DFT results

## Ti8ReFe7 (space group Pm-3m), double counting: fixed, bands: r2scan, kelvin: 600
r²SCAN+DMFT at 600 K with a fixed double counting results
minimum of the magnetic-ion character at the VBM and at the CBM (DMFT, 0 if gapless or if the gap is set by a wide band): 0.00 %